Calculated properties

Ni5GaS (space group P4/mmm) was studied in r2SCAN, where its volume equals 11 Å³ per atom.

SnV4O12 (space group C2) was studied in r²SCAN+rVV10, where its volume equals 14 Å³ per atom.

Within r2SCAN, Rb2Al2Sb2O7 (space group P-3m1) is found to have a bulk modulus of 51 GPa.

Within r2SCAN, the (110) facet of Mg2B25 (space group P-4n2) (top layer MgB2, then 2 B and, on the other side, top layer 2 B, then 2 B and 2 B) is found to have a mean surface energy of 2.85 J/m² and a mean tensile surface stress averaged over directions of -0.2 N/m.

Within LDA, HfSnSe3Te (space group P3m1) is found to have a formation energy of -0.7 eV per atom.

Within r²SCAN+U, K4Cu6O5 (space group P-62c) (temperature: 300) is found to have a lattice thermal conductivity along c at 300 K by the Boltzmann equation in r2SCAN+U of 0.75 W/(m K).

TlYMo2O8 (space group P-3m1) was studied in r2SCAN, where its electrons per atom (filled shells, Tl 6s) equals 1.9, its band centre from the valence band top (filled shells, Tl 6s) equals -1.88 eV, its electrons per atom (filled shells, Tl 6p) equals 0.4, its band centre from the valence band top (filled shells, Tl 6p) equals -2.39 eV, its electrons per atom (filled shells, Y 4d) equals 1.1 and its band centre from the valence band top (filled shells, Y 4d) equals -2.73 eV.

Within HSE06 + SOC, n-type conduction in Ca2BiSbO6 (space group R3) is found to have a Seebeck coefficient at 900 K (doping 1e+18 per cm³) of -720 μV/K, a Seebeck coefficient at 900 K (doping 1e+19 per cm³) of -522 μV/K, a Seebeck coefficient at 900 K (doping 1e+20 per cm³) of -326 μV/K and a Seebeck coefficient at 900 K (doping 1e+21 per cm³) of -143 μV/K.

Within r2SCAN, Ru3Rh2Co7 (space group P3m1) is found to have a volume of 12 Å³ per atom.

Ti3Pt3Zn2 (space group Immm) was studied in r2SCAN, where its resistivity times mean free path along worst axis equals 42.4 ×10⁻¹⁶ Ω m².

CuNbO3 (space group P21/c) was studied in HSE06 + SOC, where its undoped Seebeck coefficient (900 K) equals -740 μV/K.

BaAg3 (space group Pmmn) was studied in r2SCAN, where its daylight through a 10 nm film equals 43 %, its width of hyperbolic range equals 0.00 eV and its mean interband ε2 from 800 to 2500 nm equals 28.

Y6VO12 (space group R-3) was studied in r2SCAN, where its magnetic moment equals 0.1 μB per atom.

Within PET-OMat-S (machine-learned potential), the (100) surface of BaCrO4 (space group I41/amd) (11.7 Å film) is found to have a surface energy of 0.2 J/m².

Within r2SCAN, K2RbAuBr2 (space group Imm2) is found to have an elastic Debye temperature of 136.7 K.

Within MS0, a neutral vacant O site (Va_O) in Ag3O (space group P-31m) (24-atom cell, O-rich) (remark: doubtful: it includes the strain energy of another functional's geometry) is found to have a formation energy of 0.6 eV.

Within r2SCAN, CrRh4Ge2 (space group R-3m) is found to have a states at the Fermi level per eV per atom of its element (Cr 3d) of 0.58, a states at the Fermi level per eV per atom of its element (Rh 4d) of 0.32, a states at the Fermi level per eV per atom of its element (Ge 4s) of 0.004 and a states at the Fermi level per eV per atom of its element (Ge 4p) of 0.039.

SrF3 (space group P21/m) was studied in r2SCAN, where its bulk modulus equals 66 GPa.

Within r2SCAN, Mo15Sn2Se19 (space group R-3c) (-3% biaxial strain in the (0001) plane) is found to have a lattice constant a of 9.466 Å, a lattice constant c of 60.49 Å, a density of 6.744 g/cm³, a mean distance to the nearest neighbour of 2.568 Å, a shortest distance from Se to its first shell of neighbours of 2.518 Å and a longest distance from Se to its first shell of neighbours of 2.819 Å.

Within r²SCAN + SOC, Cu2S (space group P43212) is found to have a r2SCAN gap with the coupling of 0.88 eV. In the lab, Cu2S (γ) shows a band gap of 1.21 eV (300 K, bulk sample, transmission and reflection).

CsTlTiO3 (space group Cmcm) was studied in r2SCAN, where its hole mass (along a) equals 1.1 m_e, its hole mass (along c) equals 3.7 m_e and its hole mass (along b) equals 10 m_e.

Within r²SCAN with HSE06 band edges, MgB2 on InP(001) (remark: this method failed its lab check) is found to have an electron barrier of 0.08 eV and a hole barrier of 1.25 eV.

Within DD-RSH-CAM, as a correction to r²SCAN, the (100) surface of orthorhombic MgSiN2 (space group Pna21) is found to have a surface electron affinity by DD-RSH-CAM of 0.34 eV and a surface ionisation energy by DD-RSH-CAM at the most stable face of 6.80 eV.

Within r²SCAN with HSE06 band edges, Si on N's site in Al5C3N (space group P63mc) (in the growth that favours it most) (remark: further charges may be stable) is found to have a formation energy with Fermi level in mid gap of 3.01 eV.

Within r²SCAN with HSE06 band edges, a Mg interstitial (Mg_i) in MgSc2S4 (magnesium scandium sulfide) (space group Fd-3m) (remark: further charges may be stable) is found to have a transition level above valence band (+2/+1) of 2.53 eV and a transition level below conduction band (+2/+1) of 0.10 eV.

LaY2Se3 (space group Immm) was studied in r²SCAN+rVV10, where its field gradient Vzz (La) equals -5.35 ×10²¹ V/m², its field gradient's asymmetry (La) equals 0.29, its quadrupole coupling size (La) equals 26.6 MHz, its highest NQR line (La) equals 5.66 MHz, its field gradient Vzz (Y) equals 1.91 ×10²¹ V/m² and its field gradient's asymmetry (Y) equals 0.05.

Within r²SCAN+rVV10 with HSE06 band edges, Cmcm ScGe2(010)/F-43m SiGe(110) (remark: this method failed a lab check: a barrier's change between two metals on one substrate) is found to have an electron barrier of 0.824 eV and a hole barrier of 0.184 eV.

2H-ScCuO2 (+0.75% uniaxial strain along [0001]) was studied in PBEsol (remark: doubtful), where its hole mass (harmonic mean over directions) equals 1.956 m_e.

K2Ta4O11 (space group R-3c) was studied in r2SCAN, where its electron mass (in the ab plane) equals 2.0 m_e and its electron mass (along c) equals 1.2 m_e.

Within r2SCAN, ScNiGe (space group Pnma) is found to have a superconducting gap of 0.023 meV, a London penetration depth of 65 nm, a coherence length of 2700 nm, a Sommerfeld coefficient with phonon enhancement of 4.3 mJ/(K² mol of formula units), a states of both spins at Fermi level of 0.44 per eV per atom and a plasma energy of 3.6 eV.

Within HSE06, LiBeAsO4 (space group I-4) is found to have a theoretical least direct gap of 6.89 eV and a theoretical band gap with spin-orbit coupling of 6.62 eV.

IrVSe4 (space group Cm) was studied in r²SCAN+rVV10, where its field gradient Vzz (V) equals -6.27 ×10²¹ V/m², its field gradient's asymmetry (V) equals 0.53, its quadrupole coupling size (V) equals 7.88 MHz and its highest NQR line (V) equals 1.64 MHz.